According to PET-OMAD-S+D3(BJ) (machine-learned potential), trigonal ScKSe2 in P3m1, No. 156 has a volume of the unit cell of 105.8 Å³ and a number of atoms in the cell of 4.
According to HSE, tetragonal Al8NiNb2 in P4/mmm, No. 123 has a cell volume V (Z = 1) of 169.8 Å³ and a volume per atom of 15.43 Å³.
According to r²SCAN, Cu2GaSeS2 in Cc has a unit cell volume (24 atoms) of 459.8 Å³ and a volume per atom of 19.16 Å³.
According to r²SCAN, trigonal Ti6ON in P-31c, No. 163 has a unit cell volume of 217.6 Å³ and a number of formula units Z of 2.
At the r²SCAN level, tetragonal Au4NiSc5 in P4/mmm, No. 123 shows a volume of the conventional unit cell of 186.4 Å³ and a number of atoms in the cell of 10.
According to MACE-MPA-0 (machine-learned potential), normal spinel Ga2CuO4 has a volume of the conventional unit cell of 600.2 Å³ and a number of formula units Z of 8.
At the r2SCAN+D3(BJ)-ATM level, monoclinic K4H2SeSI2 in Pm, No. 6 shows a unit-cell volume (10 atoms) of 315.8 Å³.
At the PET-OMAD-S (machine-learned potential) level, tetragonal ZnCd2Se3 in I-4m2, No. 119 shows a cell volume V (Z = 2) of 313.3 Å³.
According to r2SCAN+rVV10, Ho3O4Cl in Cmcm has a conventional cell volume of 524.5 Å³, a number of atoms in the cell of 32 and a volume per atom of 16.39 Å³.
At the MACE-MPA-0+D3(BJ) (machine-learned potential) level, trigonal Zn5HgS6 in P3m1, No. 156 shows a cell volume V (12 atoms) of 245.4 Å³.
According to HSEsol, Cs15AgPd8I16Cl32 in Imm2 has a cell volume V (Z = 2) of 4707 Å³.
At the r²SCAN level, CaMgSeS in Amm2 shows a unit cell volume (16 atoms) of 382.6 Å³.